DFT results

## C₂₄H₂₈N₂O₄ [C2/c], at p = 1 GPa
rVV10 results
directional harmonic mean hole mass ⟨1/m_h*⟩⁻¹: 3.158 m₀

## Li3N [P6/mmm]
DFT (LDA) results
directional harmonic mean hole mass ⟨1/m_h*⟩⁻¹: 1.334 m₀

## Cs₆H₄IBr [C2/m]
AM05 results
remark: doubtful
directional harmonic mean hole mass ⟨1/m_h*⟩⁻¹: 1.377 m₀

## In₃Ga₃P₄As₂ [C222], SL with (m, n) = (1, 1)
TASK results
directional harmonic mean hole mass ⟨1/m_h*⟩⁻¹: 0.203 m₀